Simulation summary

Within DFT-r2SCAN, Y1 Zn10 Zr1 in Pmmm is found to have an energy above hull of 41 meV/atom, a cohesive energy of 2.31 eV/atom, a states at Fermi level of 0.30 per eV per atom, an unenhanced Sommerfeld coefficient of 8.5 mJ/(mol K²) and a density of 7.24 g/cm³.
Within PBEsol+DMFT, the Ni2 Sn1 Zr1(101̄0) surface in P6₃/mmc (3.7 Å thick) is found to have an electronic heat capacity coefficient γ of 6.376 mJ/(mol K²).